{"compound": "lithium vanadium bromide (LiVBr4)", "space_group": "P21/c, No. 14", "method": "r2SCAN+U+rVV10", "unit cell volume [Å³]": 292.0, "number of atoms in the cell": 12}
{"compound": "scandium gold silicide (Sc3Au4Si2)", "space_group": "C2/m, No. 12", "method": "DFT-r2SCAN", "unit cell volume (Z = 2) [Å³]": 326.5, "volume per atom [Å³]": 18.14}
{"compound": "ScHfZnGa intermetallic", "space_group": "P4mm, No. 99", "method": "MS0", "conventional cell volume (4 atoms) [Å³]": 71.90}
{"compound": "niobium platinum nitride (Nb3PtN)", "space_group": "Cmcm, No. 63", "method": "DFT-r2SCAN", "conventional cell volume (20 atoms) [Å³]": 298.2}
{"compound": "ilmenite lithium niobate", "method": "vdW-DF-cx", "cell volume V (hexagonal axes, Z = 6) [Å³]": 334.4, "volume per atom [Å³]": 11.15}
{"compound": "CoSi2Bi", "space_group": "Immm, No. 71", "method": "r2SCAN+rVV10", "unit cell volume [Å³]": 618.6, "number of atoms in the cell": 32, "volume per atom [Å³]": 19.33}
{"compound": "Sc4Au3In", "space_group": "R-3m", "method": "DFT-r2SCAN", "volume of the unit cell (hexagonal axes, Z = 3) [Å³]": 481.9}
{"compound": "MoBrCl2", "space_group": "Cmcm, No. 63", "method": "r2SCAN+U+rVV10", "unit-cell volume [Å³]": 433.3, "number of formula units Z": 4}